Simulation summary

| Formula | Space group | Theory | Remark | Orientationally averaged effective hole mass (harmonic average) [m_e] |
|---|---|---|---|---|
| Cd₂GeTe₄ | I-42m | vdW-DF-cx | doubtful | 0.255 |